DFT results

compound	symmetry	functional	unit-cell volume [Å³]	number of formula units Z
Ti2W5	C2/m	MACE-MPA-0 (machine-learned potential)	225.6	2